Calculated properties

compound	space group	functional	result
RhAl2	P4/mmm	DFT-r2SCAN	cell volume (3 atoms) 50.03 Å³; volume per atom 16.68 Å³
Mg2CdO3	Cm	MACE-MPA-0 (machine-learned potential)	cell volume 326.6 Å³; number of atoms in the cell 24; volume per atom 13.61 Å³
lacunar spinel V4GaSe8	F-43m	DFT-PBE	cell volume 1073 Å³; number of atoms in the cell 52
Sc6InAlN8	Pmmm	DFT-PBE	cell volume (16 atoms) 182.3 Å³; volume per atom 11.40 Å³